- Rh2Ni12CuAg in Cmmm: SevenNet-0 (machine-learned potential) unit cell volume (32 atoms) 377.2 Å³
- monoclinic RbFeBr3 in C2/c: r²SCAN+U+rVV10 unit cell volume 594.2 Å³, number of formula units Z 4
- monoclinic RbCdIrBr4Cl2 in C2: DFT (PBEsol) unit cell volume 578.8 Å³, number of atoms in the cell 18, volume per atom 32.15 Å³
- cubic Li2PtSn in F-43m: DFT (PBEsol) unit cell volume (Z = 4) 247.0 Å³, volume per atom 15.44 Å³
- ReTe2 in P-6m2: r²SCAN+rVV10 unit cell volume (Z = 3) 247.7 Å³
- rhombohedral TiWCo4 in R-3m: DFT (PBEsol) unit cell volume (hexagonal axes, Z = 6) 420.5 Å³
- orthorhombic SrCaPb in Pnma: DFT (r2SCAN) unit cell volume 428.6 Å³, number of formula units Z 4
- monoclinic ordered WTe1.25S0.75 in Cm: rVV10 unit cell volume 568.7 Å³, number of atoms in the cell 24